DFT results

zinc-blende GeSi [F-43m], electrons; r²SCAN with spin–orbit coupling (remark: The undoped crystal's own electrons and holes change the coefficient by 10 μV/K or more up to 10¹⁹ per cm³ at 900 K, and the second set's often at heavier doping and lower temperature too. Those values hang on the gap, and on giving electrons and holes the same relaxation time. r2SCAN usually makes a gap too narrow. HSE06 gives these bands a gap of 1.04 eV); (PF/τ)_max (600 K, abs(S) ≥ 100 μV/K): 45 ×10¹⁰ W/(m K² s)
Li3PrSb2 [P-3m1], electrons; r²SCAN with spin–orbit coupling (remark: The undoped crystal's own electrons and holes change the coefficient by 10 μV/K or more up to 10²⁰ per cm³ at 300 K, up to 10²⁰ at 600 K and up to 10²⁰ at 900 K, and the second set's often at heavier doping and lower temperature too. Those values hang on the overlap, and on giving electrons and holes the same relaxation time. r2SCAN can close a real gap. In the DFT code and without spin-orbit coupling, HSE06 gives these bands a gap of 0.07 eV); (PF/τ)_max (600 K, abs(S) ≥ 100 μV/K): 24 ×10¹⁰ W/(m K² s)
orthorhombic CuYBaSe3 [Cmcm, orthorhombic], mobile electrons; r²SCAN with spin–orbit coupling; (S²σ/τ)_max at T = 300 K: 3.7 ×10¹⁰ W/(m K² s); (S²σ/τ)_max at T = 600 K: 10 ×10¹⁰ W/(m K² s); (S²σ/τ)_max at T = 900 K: 18 ×10¹⁰ W/(m K² s)
orthorhombic SnAg2SiTe4 [Fmm2, orthorhombic], hole carriers; r²SCAN with spin–orbit coupling (remark: The undoped crystal's own electrons and holes change the coefficient by 10 μV/K or more up to 10¹⁸ per cm³ at 600 K and up to 10¹⁹ at 900 K, and the second set's often at heavier doping and lower temperature too. Those values, of which some even have their sign reversed, hang on the gap, and on giving electrons and holes the same relaxation time. r2SCAN usually makes a gap too narrow. HSE06 gives these bands a gap of 0.70 eV); (S²σ/τ)_max at T = 300 K: 14 ×10¹⁰ W/(m K² s); (S²σ/τ)_max at T = 600 K: 39 ×10¹⁰ W/(m K² s); (S²σ/τ)_max at T = 900 K: 60 ×10¹⁰ W/(m K² s)
monoclinic Ag3RbS2 [C2/m, monoclinic], hole carriers; r²SCAN with spin–orbit coupling (remark: The undoped crystal's own electrons and holes change the coefficient by 10 μV/K or more up to 10¹⁸ per cm³ at 600 K and up to 10¹⁹ at 900 K, and the second set's often at heavier doping and lower temperature too. Those values, of which some even have their sign reversed, hang on the gap, and on giving electrons and holes the same relaxation time. r2SCAN usually makes a gap too narrow. HSE06 gives these bands a gap of 1.15 eV); (S²σ/τ)_max at T = 300 K: 12 ×10¹⁰ W/(m K² s); (S²σ/τ)_max at T = 600 K: 24 ×10¹⁰ W/(m K² s)
orthorhombic Ag2SeO4 [Fddd, orthorhombic], hole carriers; HSE06 with spin–orbit coupling; (S²σ/τ)_max at T = 300 K: 20 ×10¹⁰ W/(m K² s); (S²σ/τ)_max at T = 600 K: 25 ×10¹⁰ W/(m K² s); (S²σ/τ)_max at T = 900 K: 26 ×10¹⁰ W/(m K² s)
monoclinic Ga3AsTeSe2 [Cm, monoclinic], mobile electrons; r²SCAN with spin–orbit coupling (remark: The undoped crystal's own electrons and holes change the coefficient by 10 μV/K or more up to 10¹⁸ per cm³ at 600 K and up to 10¹⁸ at 900 K, and the second set's often at heavier doping and lower temperature too. Those values hang on the gap, and on giving electrons and holes the same relaxation time. r2SCAN usually makes a gap too narrow. HSE06 gives these bands a gap of 0.85 eV); (PF/τ)_max (300 K, abs(S) ≥ 100 μV/K): 1.4 ×10¹⁰ W/(m K² s); (PF/τ)_max (600 K, abs(S) ≥ 100 μV/K): 4.5 ×10¹⁰ W/(m K² s); (PF/τ)_max (900 K, abs(S) ≥ 100 μV/K): 17 ×10¹⁰ W/(m K² s)
orthorhombic TlH2PO3 [Pna21, orthorhombic], mobile electrons; r²SCAN with spin–orbit coupling; (S²σ/τ)_max at T = 300 K: 4.3 ×10¹⁰ W/(m K² s); (S²σ/τ)_max at T = 600 K: 12 ×10¹⁰ W/(m K² s); (S²σ/τ)_max at T = 900 K: 19 ×10¹⁰ W/(m K² s)
triclinic Ga4Sr3O9 [P-1, triclinic], hole carriers; r²SCAN with spin–orbit coupling (remark: The holes are so heavy that they may hop rather than move in bands, which the calculation assumes); (S²σ/τ)_max at T = 300 K: 2.7 ×10¹⁰ W/(m K² s); (S²σ/τ)_max at T = 600 K: 3.5 ×10¹⁰ W/(m K² s); (S²σ/τ)_max at T = 900 K: 4.3 ×10¹⁰ W/(m K² s)
ramsdellite TiO2 [Pnma], holes; HSE06 with spin–orbit coupling; (PF/τ)_max (300 K, abs(S) ≥ 100 μV/K): 10 ×10¹⁰ W/(m K² s)
monoclinic Sn2Cd2AsP3 [C2, monoclinic], mobile electrons; r²SCAN with spin–orbit coupling (remark: The undoped crystal's own electrons and holes change the coefficient by 10 μV/K or more up to 10¹⁸ per cm³ at 900 K, and the second set's often at heavier doping and lower temperature too. Those values hang on the gap, and on giving electrons and holes the same relaxation time. r2SCAN usually makes a gap too narrow. HSE06 gives these bands a gap of 0.99 eV); (S²σ/τ)_max at T = 300 K: 0.91 ×10¹⁰ W/(m K² s); (S²σ/τ)_max at T = 600 K: 2.5 ×10¹⁰ W/(m K² s); (S²σ/τ)_max at T = 900 K: 7.7 ×10¹⁰ W/(m K² s)
hexagonal AuYGe [P63mc, hexagonal], hole carriers; r²SCAN with spin–orbit coupling (remark: The undoped crystal's own electrons and holes change the coefficient by 10 μV/K or more up to 10²⁰ per cm³ at 300 K, up to 10²⁰ at 600 K and up to 10²⁰ at 900 K, and the second set's often at heavier doping and lower temperature too. Those values, of which some even have their sign reversed, hang on the overlap, and on giving electrons and holes the same relaxation time. r2SCAN can close a real gap. HSE06 gives these bands no gap); (S²σ/τ)_max at T = 300 K: 1.5 ×10¹⁰ W/(m K² s); (S²σ/τ)_max at T = 600 K: 5.4 ×10¹⁰ W/(m K² s); (S²σ/τ)_max at T = 900 K: 12 ×10¹⁰ W/(m K² s)
orthorhombic In4IrSr [Pmma, orthorhombic], hole carriers; r²SCAN with spin–orbit coupling (remark: The undoped crystal's own electrons and holes change the coefficient by 10 μV/K or more up to 10²¹ per cm³ at 300 K, up to 10²¹ at 600 K and up to 10²¹ at 900 K, and the second set's often at heavier doping and lower temperature too. Those values hang on the overlap, and on giving electrons and holes the same relaxation time. HSE06 gives these bands no gap); (S²σ/τ)_max at T = 300 K: 0.037 ×10¹⁰ W/(m K² s); (S²σ/τ)_max at T = 600 K: 0.25 ×10¹⁰ W/(m K² s); (S²σ/τ)_max at T = 900 K: 0.67 ×10¹⁰ W/(m K² s)
ScIr3Si7 [R-3c], electrons; r²SCAN with spin–orbit coupling (remark: The undoped crystal's own electrons and holes change the coefficient by 10 μV/K or more up to 10²⁰ per cm³ at 300 K, up to 10²¹ at 600 K and up to 10²¹ at 900 K, and the second set's often at heavier doping and lower temperature too. Those values hang on the overlap, and on giving electrons and holes the same relaxation time. HSE06 gives these bands no gap); (S²σ/τ)_max at T = 300 K: 6.0 ×10¹⁰ W/(m K² s); (S²σ/τ)_max at T = 600 K: 14 ×10¹⁰ W/(m K² s); (S²σ/τ)_max at T = 900 K: 16 ×10¹⁰ W/(m K² s)
beta-Li2SO4, mobile electrons; r²SCAN with spin–orbit coupling; (S²σ/τ)_max at T = 300 K: 3.3 ×10¹⁰ W/(m K² s); (S²σ/τ)_max at T = 600 K: 9.2 ×10¹⁰ W/(m K² s); (S²σ/τ)_max at T = 900 K: 16 ×10¹⁰ W/(m K² s)
tetragonal ordered BeSe0.5S0.5 [I-42d, tetragonal], hole carriers; HSE06 with spin–orbit coupling; (PF/τ)_max (300 K, abs(S) ≥ 100 μV/K): 9.3 ×10¹⁰ W/(m K² s)
hexagonal Sn5Rh6B2 [P-62m, hexagonal], hole carriers; r²SCAN with spin–orbit coupling (remark: The undoped crystal's own electrons and holes change the coefficient by 10 μV/K or more up to 10²¹ per cm³ at 300 K, up to 10²¹ at 600 K and up to 10²¹ at 900 K, and the second set's often at heavier doping and lower temperature too. Those values hang on the overlap, and on giving electrons and holes the same relaxation time. r2SCAN can close a real gap. HSE06 gives these bands no gap); (S²σ/τ)_max at T = 300 K: 1.1 ×10¹⁰ W/(m K² s); (S²σ/τ)_max at T = 600 K: 1.1 ×10¹⁰ W/(m K² s); (S²σ/τ)_max at T = 900 K: 0.46 ×10¹⁰ W/(m K² s)
orthorhombic PtSiS [Pca21, orthorhombic], mobile electrons; r²SCAN with spin–orbit coupling; (S²σ/τ)_max at T = 300 K: 8.4 ×10¹⁰ W/(m K² s); (S²σ/τ)_max at T = 600 K: 24 ×10¹⁰ W/(m K² s); (S²σ/τ)_max at T = 900 K: 42 ×10¹⁰ W/(m K² s)